Simulation summary

RhZn15 (P-6m2) by r2SCAN → field gradient Vzz (Rh) -0.57 ×10²¹ V/m², field gradient's asymmetry (Rh) 0.00
CsHgTaCl6 (P312) by r²SCAN+rVV10 → field gradient Vzz (Cl) 8.45 ×10²¹ V/m², field gradient's asymmetry (Cl) 0.27, quadrupole coupling size (Cl) 16.7 MHz, highest NQR line (Cl) 8.44 MHz
Rb2FeSe2 (Ibam) by r²SCAN+rVV10 → field gradient Vzz (Se) -5.49 ×10²¹ V/m², field gradient's asymmetry (Se) 0.08
La2YSnO (P4/mmm) by r2SCAN → field gradient Vzz (La) -6.76 ×10²¹ V/m², field gradient's asymmetry (La) 0.05, quadrupole coupling size (La) 33.7 MHz, highest NQR line (La) 7.21 MHz, field gradient Vzz (Y) -11.2 ×10²¹ V/m², field gradient's asymmetry (Y) 0.00
MgMnVO4 (C2221) by r²SCAN+U → field gradient Vzz (Mg) -0.87 ×10²¹ V/m², field gradient's asymmetry (Mg) 0.40, quadrupole coupling size (Mg) 4.20 MHz, highest NQR line (Mg) 1.22 MHz, field gradient Vzz (V) 5.03 ×10²¹ V/m², field gradient's asymmetry (V) 0.35
NbCoNi4 (F-43m) by r2SCAN → field gradient Vzz (Nb) 0.00 ×10²¹ V/m², field gradient Vzz (Co) 0.00 ×10²¹ V/m², field gradient Vzz (Ni) -1.64 ×10²¹ V/m², field gradient's asymmetry (Ni) 0.00, quadrupole coupling size (Ni) 6.43 MHz, highest NQR line (Ni) 3.22 MHz
CsPo2O6 (Fd-3m) by r2SCAN → field gradient Vzz (Cs) 0.00 ×10²¹ V/m², field gradient Vzz (Po) -10.6 ×10²¹ V/m², field gradient's asymmetry (Po) 0.00, field gradient Vzz (O) 15.5 ×10²¹ V/m², field gradient's asymmetry (O) 0.39, quadrupole coupling size (O) 9.60 MHz
fassinaite (Pb2(CO3)(S2O3)) by r2SCAN → field gradient Vzz (Pb) -17.5 ×10²¹ V/m², field gradient's asymmetry (Pb) 0.43, field gradient Vzz (C) 2.96 ×10²¹ V/m², field gradient's asymmetry (C) 0.13
BaNi2Ir (R-3m) by r2SCAN → field gradient Vzz (Ba) -19.5 ×10²¹ V/m², field gradient's asymmetry (Ba) 0.00, quadrupole coupling size (Ba) 111 MHz, highest NQR line (Ba) 55.6 MHz, field gradient's asymmetry (Ni) 0.00
YIrB4 (Cmmm) by r2SCAN → field gradient Vzz (Y) 1.21 ×10²¹ V/m²
LaPN2 (C2/c) by r2SCAN → field gradient Vzz (N) -3.37 ×10²¹ V/m², field gradient's asymmetry (N) 1, quadrupole coupling size (N) 1.66 MHz, highest NQR line (N) 1.66 MHz
ScMgIr (P-62m) by r2SCAN → field gradient Vzz (Sc) 1.50 ×10²¹ V/m², field gradient's asymmetry (Sc) 0.08, quadrupole coupling size (Sc) 7.98 MHz, highest NQR line (Sc) 1.71 MHz, field gradient Vzz (Mg) -0.91 ×10²¹ V/m², field gradient's asymmetry (Mg) 0.10